{"formula": "KBaLaWO6", "sg": "F-43m", "xc": "PBEsol0", "calculated band gap [eV]": 4.6}
{"formula": "TlUTiTe5", "sg": "Pmma", "xc": "r²SCAN+rVV10", "mean Bader charge (Tl) [e]": 0.59, "mean Bader charge (U) [e]": 1.67, "mean Bader charge (Ti) [e]": 1.41, "mean Bader charge (Te) [e]": -0.73}
{"formula": "Pnma SrRuO3(101) on Fd-3m La2Sn2O7(100)", "xc": "r²SCAN+rVV10", "remark": "this method failed a lab check: work of separation", "work of separation [J/m²]": 1.86}
{"formula": "NaNpMoO6", "sg": "P-31c", "xc": "r2SCAN", "volume [Å³/atom]": 14}
{"formula": "Ni6OF11", "sg": "Amm2", "xc": "r²SCAN+U shifted to the HSE06 gap", "refractive index at long wavelengths": 1.62, "electronic permittivity": 2.63, "refractive index at 589 nm": 1.66, "birefringence at long wavelengths": 0.090, "birefringence at 589 nm": 0.134, "Abbe number": 15}
{"formula": "AgCuGa2Te2Se2", "sg": "C2", "case": "electrons", "xc": "r²SCAN + spin-orbit coupling", "remark": "The undoped crystal's own electrons and holes change the coefficient by 10 μV/K or more up to 10¹⁸ per cm³ at 900 K, and the second set's often at heavier doping and lower temperature too. Those values hang on the gap, and on giving electrons and holes the same relaxation time. r2SCAN usually makes a gap too narrow. HSE06 gives these bands a gap of 1.07 eV", "highest power factor over relaxation time (with a coefficient of at least 100 microvolt per K, 300 K) [×10¹⁰ W/(m K² s)]": 1.0, "highest power factor over relaxation time (with a coefficient of at least 100 microvolt per K, 600 K) [×10¹⁰ W/(m K² s)]": 3.2, "highest power factor over relaxation time (with a coefficient of at least 100 microvolt per K, 900 K) [×10¹⁰ W/(m K² s)]": 14}
{"formula": "amorphous O0.5714In0.1429Ga0.1429Zn0.1429", "case": "Pt interstitial defect (Pt_i)", "xc": "HSE06", "remark": "this method failed its lab check; a learned potential made the glass; only 2 of 6 sites gave a value", "standard deviation over sites of the transition level above valence band (0/-1) [eV]": 0.11}
{"formula": "CaFeOSe", "sg": "Cmc21", "xc": "r2SCAN", "hole mass (along a) [m_e]": 11, "hole mass (along b) [m_e]": 45}
{"formula": "Sc2Mg14N3", "sg": "P-3m1", "xc": "PBEsol", "bulk modulus [GPa]": 54}
{"formula": "InAl3As2Sb2", "sg": "P3m1", "xc": "MACE-MPA-0 (machine-learned potential)", "formation energy [eV/atom]": -0.2}
{"formula": "Ca3HfAs2F4", "sg": "P-3m1", "case": "(01-12) surface", "xc": "r2SCAN", "surface energy [J/m2]": 0.6}
{"formula": "CoGaNbO6", "sg": "P2/c", "xc": "r²SCAN+U", "formation energy [eV/atom]": -2.0}
{"formula": "AuTe2Cl", "sg": "Cmcm", "xc": "r²SCAN+rVV10", "mean Bader basin volume (Au) [Å³]": 23.7, "mean Bader basin volume (Te) [Å³]": 28.0, "mean Bader basin volume (Cl) [Å³]": 26.9}
{"formula": "GaSe2", "sg": "P-1", "xc": "r²SCAN+rVV10", "shear modulus [GPa]": 12.4, "Young's modulus [GPa]": 31.4, "Poisson ratio": 0.26, "density [g/cm³]": 4.93, "hydrostatic bulk modulus [GPa]": 17.1, "universal anisotropy index": 6.1}
{"formula": "zinc selenite", "sg": "Pnma", "case": "holes in the valence band", "xc": "r²SCAN + spin-orbit coupling", "highest power factor over relaxation time (300 K) [×10¹⁰ W/(m K² s)]": 14, "highest power factor over relaxation time (600 K) [×10¹⁰ W/(m K² s)]": 32, "highest power factor over relaxation time (900 K) [×10¹⁰ W/(m K² s)]": 40}
{"formula": "K2PbZrTe4", "sg": "P2/m", "xc": "r²SCAN+rVV10", "mean Bader basin volume (K) [Å³]": 22.6, "mean Bader basin volume (Pb) [Å³]": 26.7, "mean Bader basin volume (Zr) [Å³]": 15.9, "mean Bader basin volume (Te) [Å³]": 47.4}